Calculated properties

V₂Co₉Zn intermetallic (P4/mmm) by r²SCAN => resistivity times mean free path along worst axis 22.0 ×10⁻¹⁶ Ω m², spin polarisation of current -43 %
La11Au4In9 (Cmmm) by r²SCAN => resistivity times mean free path along worst axis 52.2 ×10⁻¹⁶ Ω m²
Sr3Au3Al (C2/m) by r²SCAN => resistivity times mean free path along worst axis 49.8 ×10⁻¹⁶ Ω m²
Ti3NbFe (C2/m) by r²SCAN => resistivity times mean free path along worst axis 36.3 ×10⁻¹⁶ Ω m²
Hf₄CN (Imma) by r²SCAN => resistivity times mean free path along worst axis 18.0 ×10⁻¹⁶ Ω m²
Nb5VRu4 (C2/m) by r²SCAN => resistivity times mean free path along worst axis 33.6 ×10⁻¹⁶ Ω m²
Y₂Ir₃Zn intermetallic (R-3m) by r²SCAN => resistivity times mean free path along worst axis 15.2 ×10⁻¹⁶ Ω m²
Mg₂Ni₃Al₉ intermetallic (C2/c) by r²SCAN => resistivity times mean free path along worst axis 38.6 ×10⁻¹⁶ Ω m²
Ca2Co5Ge4 (Fmmm) by r²SCAN => resistivity times mean free path along worst axis 90.7 ×10⁻¹⁶ Ω m²
La₇IrPt₄ intermetallic (Cm) by r²SCAN => resistivity times mean free path along worst axis 35.7 ×10⁻¹⁶ Ω m²
MgNiCu₄Zn₂ intermetallic (P4/mmm) by r²SCAN => resistivity times mean free path along worst axis 8.70 ×10⁻¹⁶ Ω m²
CaPd₆Sb (calcium palladium antimonide) (P4/mmm) by r²SCAN => resistivity times mean free path along worst axis 21.5 ×10⁻¹⁶ Ω m²
Mg4Ni (I4/m) by r²SCAN => resistivity times mean free path along worst axis 15.4 ×10⁻¹⁶ Ω m²
La₃Ni₄Zn₄ intermetallic (Immm) by r²SCAN => resistivity times mean free path along worst axis 28.9 ×10⁻¹⁶ Ω m²
LaAu2ZnAl2 (P-3m1) by r²SCAN => resistivity times mean free path along worst axis 20.2 ×10⁻¹⁶ Ω m²
InGa2Al2 (P4/mbm) by r²SCAN => resistivity times mean free path along worst axis 9.78 ×10⁻¹⁶ Ω m²